Simulation summary

At the the Bethe-Salpeter equation (on r²SCAN's bands) level, SnN₂H₄F₂ (space group No. 12) shows a singlet–triplet energy gap ΔEST of 216.8 meV, a Bethe-Salpeter binding energy Eb of the first singlet exciton of 0.831 eV and a splitting between the lowest singlet and the lowest bright exciton of 663 meV.
At the the Bethe-Salpeter equation (on r²SCAN's bands) level, NiCs₂I₄ (space group No. 123) shows a singlet–triplet energy gap ΔEST of 876.9 meV and a Bethe-Salpeter binding energy Eb of the first singlet exciton of 1.618 eV.
At the the Bethe-Salpeter equation (on r²SCAN's bands) level, VK₃S₄ (space group No. 62) shows a singlet–triplet energy gap ΔEST of 203.9 meV, a Bethe-Salpeter binding energy Eb of the first singlet exciton of 1.221 eV and an offset above S1 of the lowest singlet exciton that is not optically dark of 259 meV.
According to the Bethe-Salpeter equation (on r²SCAN's bands), ordered Cs₀.₅Li₁.₅S (space group No. 12) (gap: G0W0) has a singlet–triplet energy gap ΔEST of 93.0 meV.